Computed values

crystal	symmetry	method	elastic Debye temperature θD [K]
cubic AgLaMgY	F-43m	GGA-PBEsol	199.2
rhombohedral Zn2CdBeTe4	R3m	GGA-PBEsol	217.3
orthorhombic IrPtZr2Si2	Pmn2_1	r2SCAN meta-GGA	430.6
tetragonal ZnCd2MgSe4	P-42m	GAM	215.6
orthorhombic CuCd2Ti6	Fmmm	MACE-MPA-0 (machine-learned potential)	320.3
cubic CdCoRhTi	F-43m	PET-OMat-S (machine-learned potential)	330.8
Sr4GeSi3	Pmm2	PET-MAD-S 1.6 (machine-learned potential)	321.9
rhombohedral Cd3BeTe3Se	R3m	HSE06 hybrid DFT	200.0
RhPtCu2	R3m	GGA-PBEsol	356.5
Sn3CGe2	I-4m2	HSE06 hybrid DFT	308.8
tetragonal AlZn2CuSe4	I-42m	GGA-PBEsol	285.5
Ca3BSbO3	P63/mmc	GGA-PBEsol	445.1
tetragonal GaNaS2	I-42d	r2SCAN meta-GGA	245.5
triclinic Rb2Sb2STeSe2	P1	GGA-PBEsol	116.7
monoclinic AuRh2La2	P2/m	r2SCAN meta-GGA	160.5
trigonal Cs3F2Br	P-3m1	GGA-PBEsol	143.7